When TaOF3 in P42/mnm is calculated with r²SCAN+rVV10, the hull distance is 72 meV per atom, the cohesive energy is 6.14 eV per atom, the volumetric mass density is 6.40 g cm⁻³ and the energy of formation including the spin-orbit interaction is -3.368 eV per atom.
We ran r²SCAN+rVV10 on C2H3O7PU in P21/c and found that its hull distance is 128 meV per atom, its cohesive energy is 5.51 eV per atom, its volumetric mass density is 4.20 g cm⁻³ and its energy of formation including the spin-orbit interaction is -1.801 eV per atom.